Formula & Symmetry & Theory & Remark & Formation energy from the elements [eV per atom] & observed \\
\hline
Pb2Ge3 & R-3m & LDA & - & 0.23 & - \\
Ca5Ir2Bi & I4/mcm & r2SCAN & - & -0.61 & - \\
AlPSeS2 & C2/m & r2SCAN+D3(BJ) & - & -0.57 & - \\
orthorhombic W3VB4 & Pmm2, #25 & r2SCAN & - & -0.53 & - \\
In(OH)3 & R-3 & optB88-vdW & - & -1.33 & In(OH)3 (Im-3): formation enthalpy = -895 kJ/mol (298 K) \\
orthorhombic InB3P2Sb2 & Cmm2, #35 & r2SCAN & - & 0.30 & - \\
Cu3MgO4 & P42/m & r2SCAN+U & - & -1.28 & - \\
orthorhombic IrMnY & Imma, #74 & r2SCAN & - & -0.67 & - \\
triclinic RhLa2CaS2O4 & P-1, #2 & HSE06 & doubtful: it includes the strain energy of another functional's geometry & -2.29 & - \\
ZrNiAl-type AlPdY & - & r2SCAN & - & -0.90 & - \\
orthorhombic TaPuCsO6 & Imma, #74 & r2SCAN+U & - & -2.78 & - \\
Ti2AgAl3 & Cmmm & PET-OMat-S (machine-learned potential) & - & -0.33 & - \\
hexagonal Bi2MnLa6 & P-62m, #189 & r2SCAN+rVV10 & - & -0.60 & - \\
triclinic C6H14CuN4O12 & P-1, #2 & r2SCAN+rVV10 & - & -0.86 & - \\
tetragonal ZnAu3Sc4 & P4/mmm, #123 & optB88-vdW & - & -0.75 & - \\
triclinic W4Ta2Hf & P1, #1 & r2SCAN & - & -0.07 & - \\